First-principles data

DFT-LDA run on AlSr in No. 166 finished: unit-cell volume (hexagonal axes, Z = 6) = 412.9 Å³
r²SCAN+rVV10 run on Ag₂BaTe₂ in No. 62 finished: volume of the conventional unit cell = 593.6 Å³, number of atoms in the cell = 20
r²SCAN+U run on O₃Te in No. 167 finished: volume of the unit cell (hexagonal axes) = 277.0 Å³, number of formula units Z = 6
r2SCAN meta-GGA run on Na₂Te₄TiTl₂ in No. 21 finished: unit cell volume = 756.2 Å³, number of atoms in the cell = 18
PET-MAD-S 1.6 (machine-learned potential) run on Y2PtPdBi2 in R3m finished: unit cell volume (hexagonal axes, 18 atoms) = 448.6 Å³
EAM (force field) run on Fe₂PdPt in No. 123 finished: unit cell volume (Z = 1) = 51.94 Å³
r²SCAN+rVV10 run on BNi₃ in No. 62 finished: cell volume V (Z = 4) = 145.1 Å³
PBE+D3(BJ) run on cubic perovskite F₃KMg in No. 221 finished: unit-cell volume = 64.91 Å³, number of formula units Z = 1, volume per atom = 12.98 Å³
r2SCAN meta-GGA run on O₈Rb₂Se₂Sr in No. 166 finished: conventional cell volume (hexagonal axes) = 633.6 Å³, number of formula units Z = 3
r2SCAN meta-GGA run on Cr₅Ga in No. 65 finished: cell volume = 160.0 Å³, number of atoms in the cell = 12
r²SCAN+rVV10 run on Ag₂GeHg₂O₅ in No. 141 finished: volume of the conventional unit cell (40 atoms) = 568.0 Å³, volume per atom = 14.20 Å³
DFT (PBEsol) run on PbVSe3 in Pm-3m (remark: not the ground state) finished: cell volume V (5 atoms) = 114.4 Å³
HSE06 hybrid DFT run on C₂SiTa₂W in No. 107 finished: unit cell volume (Z = 2) = 159.6 Å³
DFT (PBE) run on Cs3KF4 in Pm-3m finished: unit cell volume = 213.6 Å³, number of formula units Z = 1, volume per atom = 26.70 Å³
r²SCAN+rVV10 run on WC-type NV finished: volume of the unit cell (2 atoms) = 17.01 Å³
DFT (PBEsol) run on S₃SeZn₄ in No. 215 finished: unit cell volume = 160.0 Å³, number of formula units Z = 1, volume per atom = 20.00 Å³
r2SCAN meta-GGA run on Ca₈InMg₂ in No. 44 finished: unit cell volume = 793.8 Å³, number of atoms in the cell = 22, volume per atom = 36.08 Å³
DFT (PBEsol) run on NbO₄V in No. 113 finished: cell volume = 129.0 Å³, number of formula units Z = 2
r2SCAN meta-GGA run on Ca6Sn2O in Fm-3m finished: conventional cell volume (Z = 4) = 950.0 Å³, volume per atom = 26.39 Å³
DFT (PBEsol) run on AlLa in No. 221 finished: conventional cell volume = 52.82 Å³, number of formula units Z = 1
HSE12s run on Al₂GaLa₂Si₃ in No. 6 finished: conventional cell volume = 166.0 Å³, number of formula units Z = 1
PET-MAD-S 1.6 (machine-learned potential) run on MoN₂Zr in No. 166 finished: cell volume (hexagonal axes, Z = 3) = 132.7 Å³
r²SCAN+rVV10 run on Lu₂S₂Se in No. 71 finished: cell volume (Z = 2) = 252.1 Å³
MACE-MPA-0 (machine-learned potential) run on Au₄MnO₄ in No. 121 finished: volume of the conventional unit cell = 279.4 Å³, number of atoms in the cell = 18